Calculated properties

Cu2HgSiTe2Se2 (No. 5) was studied in HSE06 + SOC, where its σ/τ (undoped, 600 K) equals 0.0015 ×10¹⁸ per Ω m s and its σ/τ (undoped, 900 K) equals 0.036 ×10¹⁸ per Ω m s. Rb3PbNp2O9 (No. 164) was studied in r²SCAN+U, where its calculated direct band gap equals 0.70 eV and its bandgap calculated with spin–orbit coupling (SOC) equals 0.59 eV.